NaSi (sodium monosilicide) [#15], C_Si center, 8f site at (0.06, 0.2, 0.69), most favorable growth conditions for the defect by r2SCAN with HSE06 band edges → ΔH_f (E_F = E_VBM + E_g/2) 2.20 eV
WO2Cl2 (tungstyl chloride) [#26], v_Cl center, chemical potentials set by the host's decomposition products by r2SCAN+rVV10 with HSE06 band edges (remark: further charges may be stable) → ΔH_f (E_F = E_VBM + E_g/2) 0.25 eV
LaY7O12 [#15], N_O center, 8f site at (0.11, 0.13, 0.76), most favorable growth conditions for the defect by r2SCAN with HSE06 band edges → ΔH_f (E_F = E_VBM + E_g/2) 1.56 eV
BeCN2 [#119], P_N center, chemical potentials set by the host's decomposition products by r2SCAN with HSE06 band edges (remark: further charges may be stable) → ΔH_f (E_F = E_VBM + E_g/2) 6.12 eV
BiInS3 [#62], S_In center, in the growth regime where the defect forms most readily by r2SCAN+rVV10 with HSE06 band edges → ΔH_f (E_F = E_VBM + E_g/2) 1.39 eV
Ca3Ga2P4 [#15], Ca_Ga center, in the growth regime where the defect forms most readily by r2SCAN with HSE06 band edges → ΔH_f (E_F = E_VBM + E_g/2) 1.17 eV
Ba2SrO3 [#71], v_O center, Wyckoff position 4j (0.5, 0, 0.15), chemical potential limit giving the lowest defect formation energy by r2SCAN with HSE06 band edges (remark: further charges may be stable) → ΔH_f (E_F = E_VBM + E_g/2) -1.14 eV
zincblende gallium monophosphide, Si_P center, in the growth regime where the defect forms most readily by r2SCAN with HSE06 band edges → ΔH_f (E_F = E_VBM + E_g/2) 0.43 eV
B-ditantalum pentoxide, Mo_Ta center, in the growth regime where the defect forms most readily by r2SCAN with HSE06 band edges → ΔH_f (E_F = E_VBM + E_g/2) -0.02 eV
luzonite-type In0.25Ga0.75P [#215], Ga_i center, in the growth regime where the defect forms most readily by r2SCAN with HSE06 band edges (remark: further charges may be stable) → ΔH_f (E_F = E_VBM + E_g/2) 3.34 eV
ordered Mg0.75Zn0.25O [#221], Al_Mg center, in the growth regime where the defect forms most readily by r2SCAN with HSE06 band edges → ΔH_f (E_F = E_VBM + E_g/2) 0.38 eV
K2NiF4-type Sr2HfO4, v_Sr center, in the growth regime where the defect forms most readily by r2SCAN with HSE06 band edges (remark: further charges may be stable; The perfect crystal gains by a distortion that a defect or a carrier set off in another calculation, so it is probably unstable at 0 K, and these numbers are for the undistorted form) → ΔH_f (E_F = E_VBM + E_g/2) -0.08 eV
As2SeS2 [#14], v_As center, 4e position (0.29, 0.67, 0.98), grown under conditions most conducive to this defect by r2SCAN+rVV10 with HSE06 band edges → ΔH_f (E_F = E_VBM + E_g/2) 1.30 eV
CaLu2O4 [Pnma], La on Ca's site, in the growth that favours it most by r2SCAN with HSE06 band edges (remark: further charges may be stable) → ΔH_f (E_F = E_VBM + E_g/2) -1.57 eV
NaSmSe2 [R-3m], Zr on Sm's site, in the growth that favours it most by r2SCAN+rVV10 with HSE06 band edges (remark: further charges may be stable) → ΔH_f (E_F = E_VBM + E_g/2) -0.39 eV
olivine-type magnesium thioaluminate, Al_Mg center, in the growth regime where the defect forms most readily by r2SCAN with HSE06 band edges (remark: further charges may be stable) → ΔH_f (E_F = E_VBM + E_g/2) -0.24 eV
KH [Fm-3m], Na on K's site, in equilibrium with the phases into which the crystal would decompose by r2SCAN with HSE06 band edges (remark: further charges may be stable) → ΔH_f (E_F = E_VBM + E_g/2) 0.25 eV
ZnSc2O4 [Fd-3m], Dy on Sc's site, in the growth that favours it most by r2SCAN with HSE06 band edges → ΔH_f (E_F = E_VBM + E_g/2) 0.85 eV
CuAsO4 [#12], F_O center, 4i site at (0.15, 0, 0.59), in equilibrium with the host's decomposition products by r2SCAN+rVV10 with HSE06 band edges (remark: further charges may be stable) → ΔH_f (E_F = E_VBM + E_g/2) -0.15 eV
Pr4Ga2O9 [P21/c], interstitial Pr, in the growth that favours it most by r2SCAN with HSE06 band edges → ΔH_f (E_F = E_VBM + E_g/2) 0.79 eV
LiBaAs [#187], As_i center, in the growth regime where the defect forms most readily by r2SCAN+rVV10 with HSE06 band edges → ΔH_f (E_F = E_VBM + E_g/2) 1.91 eV
3C-carborundum, Zn_Si center, in the growth regime where the defect forms most readily by r2SCAN with HSE06 band edges (remark: further charges may be stable) → ΔH_f (E_F = E_VBM + E_g/2) 4.00 eV
clinoenstatite (magnesium metasilicate), F_O center, 4e position (0.39, 0.22, 0.51), grown under conditions most conducive to this defect by r2SCAN with HSE06 band edges → ΔH_f (E_F = E_VBM + E_g/2) 1.53 eV
YScO3 [Pnma], interstitial O, in the growth that favours it most by r2SCAN with HSE06 band edges → ΔH_f (E_F = E_VBM + E_g/2) 1.00 eV
SrZnO2 (strontium zincate) [#62], v_O center, Wyckoff position 4c at (0.05, 0.25, 0.74), growth conditions giving the defect its lowest formation energy by r2SCAN with HSE06 band edges (remark: further charges may be stable) → ΔH_f (E_F = E_VBM + E_g/2) 0.95 eV
In3AsP2 [#9], C_P center, 4a site at x = 0.38, y = 0.42, z = 0.13, growth conditions giving the lowest defect formation energy by r2SCAN+rVV10 with HSE06 band edges → ΔH_f (E_F = E_VBM + E_g/2) 2.36 eV
ordered Cd0.75Zn0.25Te [#121], N_Te center, in the growth regime where the defect forms most readily by r2SCAN+rVV10 with HSE06 band edges → ΔH_f (E_F = E_VBM + E_g/2) 2.52 eV
ordered InAs0.75P0.25 [#25], P_i center, in the growth regime where the defect forms most readily by r2SCAN+rVV10 with HSE06 band edges → ΔH_f (E_F = E_VBM + E_g/2) 2.58 eV
Sr4RhTaO8 [#65], Ta_Rh center, in the growth regime where the defect forms most readily by r2SCAN with HSE06 band edges (remark: further charges may be stable) → ΔH_f (E_F = E_VBM + E_g/2) 1.12 eV
W2MoSe2S4 [#187], v_Se center, in the growth regime where the defect forms most readily by r2SCAN+rVV10 with HSE06 band edges → ΔH_f (E_F = E_VBM + E_g/2) 1.54 eV
Li5TlO4 [#137], Sn_Tl center, in the growth regime where the defect forms most readily by r2SCAN with HSE06 band edges (remark: further charges may be stable) → ΔH_f (E_F = E_VBM + E_g/2) 0.44 eV
Au(SeO3)Cl [P-1], S on Cl's site, site 2i at 0.27 0.2 0.43, in equilibrium with the phases into which the crystal would decompose by r2SCAN+rVV10 with HSE06 band edges → ΔH_f (E_F = E_VBM + E_g/2) 5.06 eV